Calculated properties

| Formula | Symmetry | System | Functional | Remark | Result |
|---|---|---|---|---|---|
| monoclinic Cr(PO4)F | No. 15 | - | HSE06 | - | largest magnitude of the magnetisation integrated over one Cr-centred atomic sphere 1.73 μB |
| tetragonal TiPd4 | No. 87 | - | r²SCAN | - | Pd quadrupolar coupling constant CQ (absolute value) 76.3 MHz; max. NQR freq. (Pd) 21.4 MHz |
| monoclinic SrMg3TiN4 | No. 8 | 600 K | r²SCAN | - | κ_lat 4.4 W m-1 K-1; lattice contribution to thermal conductivity in the isotopically pure limit 4.5 W m-1 K-1; lattice thermal conductivity at a grain size of 100 nm 3.6 W m-1 K-1; thermal diffusivity due to phonons 1.5 mm²/s; constant-volume heat capacity 2.85 MJ/(m³ K); heat-capacity-weighted anharmonic phonon linewidth as a percentage of frequency 2.6 |
| Ta2WIr | P4/mmm | - | r²SCAN | - | calculated electronic band gap Eg with SOC included 0.00 eV |
| Mg(NH3)(H5BN)2 | P21/c | (001) surface, ending in N (out of NH) over half a plane of H, H (out of NH) and HB, from the bulk band edges | HSE06 | - | VBM depth below vacuum 7.87 eV |
| CuAu4Zn5 | P4/mmm | - | r²SCAN | - | G-modulus 23.8 GPa; Young's modulus 67.5 GPa; negative ratio of transverse to axial strain 0.42; crystallographic density Dx 13 g/cc; bulk modulus of elasticity 135 GPa; universal anisotropy index A^U 14 |
| Bi4Ga2S9 | P-3c1 | - | Boltzmann equation in r²SCAN+rVV10 | - | r2SCAN Boltzmann-equation mean phonon linewidth relative to frequency at 300 K 8.45 % |
| SrCaMgSbAs | Cmc21 | at 300 K | r²SCAN+rVV10 | - | intragrain lattice thermal conductivity along a for a grain size of 100 nm 2.7 W m-1 K-1; intragrain lattice thermal conductivity along b for a grain size of 100 nm 1.5 W m-1 K-1; single-grain lattice thermal conductivity κl (c axis, 100 nm grain) 1.7 W m-1 K-1 |
| orthorhombic Co3Ir | No. 44 | - | r²SCAN | - | R(450 nm) 68 %; R(550 nm) 66 %; R(633 nm) 68 %; R(650 nm) 68 % |
| rhombohedral CdMnCl4 | No. 166 | - | r²SCAN+U+rVV10 | - | me* 0.46 m_e |
| C4H14CdCl4N2 | P21/c | electrons | HSE06+SOC | - | (PF/τ)_max (300 K) 4.8 ×10¹⁰ W/(m K² s); (PF/τ)_max (600 K) 12 ×10¹⁰ W/(m K² s); (PF/τ)_max (900 K) 19 ×10¹⁰ W/(m K² s) |
| F-43m CuBr (100) covered by I-42d MgGeP2 (001) | - | - | r²SCAN+rVV10 | - | minimum distance across the interface 2.16 Å |
| monoclinic Mg3FeAl8Si10O36 | No. 5 | - | r²SCAN+U | - | G-modulus 52.2 GPa; Young's modulus 139 GPa; negative ratio of transverse to axial strain 0.33; crystallographic density Dx 2.55 g/cc; bulk modulus of elasticity 133 GPa; universal anisotropy index A^U 0.09 |
| monoclinic YSbSe3 | No. 11 | 300 K | r²SCAN+rVV10 | - | median group velocity of heat-carrying phonons along the direction of highest thermal conductivity 1.5 km s⁻¹; median phonon lifetime (heat-carrying modes, κ_max direction) 17 ps |
| ZrMoN2 | Pnma | - | Boltzmann equation in r²SCAN | - | coherence fraction κC/(κP + κC) at 300 K from r2SCAN BTE calculations 2.00 %; r2SCAN Boltzmann-equation mean phonon linewidth relative to frequency at 300 K 0.80 % |
| Rh4GaGe3 | R3 | - | r²SCAN | - | stiffness matrix element C11 240 GPa; stiffness matrix element C12 113 GPa; stiffness matrix element C13 95.4 GPa; stiffness matrix element C33 224 GPa; stiffness matrix element C44 54.1 GPa; stiffness matrix element C14 -13.9 GPa |
| orthorhombic Y3IrPt2In2Sn | No. 38 | - | r²SCAN | - | interband contribution to ε2 at 3 eV 14; interband contribution to ε2 at 5 eV 9.0 |
| monoclinic CuTaO3 | No. 12 | conduction electrons | r²SCAN+SOC | - | S (600 K, doping 1e+18 cm⁻³) -768 uV/K; S (600 K, doping 1e+19 cm⁻³) -570 uV/K; S (600 K, doping 1e+20 cm⁻³) -371 uV/K; S (600 K, doping 1e+21 cm⁻³) -166 uV/K |
| Ba2LaSbO6 | R-3 | O vacancy | DD-RSH-CAM | - | ε(2+/0) − Ev 3.99 eV; Ec − ε(2+/0) 3.24 eV |
| tetragonal Ta5VCr2 | No. 139 | ε_biax = +3% in the (110) plane | r²SCAN+rVV10+SOC | - | mean density of states in a window of roughly ±0.2 eV centred on EF 1.191 states/eV per atom |
| Sc2InTe | P63/mmc | - | r²SCAN+rVV10 | - | V/N 25.3 Å³ per atom |
| Hg3BiClI2 | Pm | on the lattice of Cd3BiClI2 | PBEsol | doubtful | lowest optical-branch frequency at the BZ center (negative for an imaginary mode) -28.70 1/cm |
| tetragonal Th2Hf2Cu2O | No. 139 | - | r²SCAN | the magnetic order is undecided | maximum on-site magnetic moment 0.12 μB; μ0M 0.09 T; abs(P(EF)) 10 % |
| tetragonal Fe2Co2Al (107) | No. 139 | - | r²SCAN | - | surface formation energy 2.82 J/m2 |
| rhombohedral LaAgSeS | No. 166 | - | r²SCAN+rVV10 | - | in-plane electron effective mass m*ab 0.52 m_e; me*[001] 0.81 m_e |
| tetragonal La2Ag4InAl3 | No. 115 | - | r²SCAN | - | interband contribution to ε2 at 3 eV 8.0; interband contribution to ε2 at 5 eV 7.5 |
| tetragonal Mn2Rh9Ir | No. 123 | - | r²SCAN | - | magnetic moment per atom 0.00 μ_B/atom |
| monoclinic Ba3Ga2Si4 | No. 12 | - | r²SCAN | - | real part of the relative permittivity at 633 nm 5.3; dielectric loss factor ε″ at 633 nm wavelength 7.1 |
| Bi3IrO7 | Cmcm | - | r²SCAN | - | K 150 GPa |
| CaPtCuGa2 | I-4m2 | - | r²SCAN | - | calcium 3d density of states at the Fermi energy per eV per calcium atom 0.41; platinum 5d density of states at the Fermi energy per eV per platinum atom 0.35; copper 3d density of states at the Fermi energy per eV per copper atom 0.13; gallium 4s density of states at the Fermi energy per eV per gallium atom 0.055; gallium 4p density of states at the Fermi energy per eV per gallium atom 0.52 |
| PbGe2Br6 | C2/m | - | r²SCAN+rVV10 | - | ionization potential of the 2D sheet 6.82 eV; monolayer EA 4.12 eV; vertical distance between the top and bottom atoms of a layer 3.45 Å; basal spacing of the crystal 6.38 Å; shortest interlayer contact 3.70 Å |
| monoclinic InGa7N7As | No. 6 | - | HISS | - | mean density of states in a window of roughly ±0.4 eV centred on EF 0.036 states/eV per atom |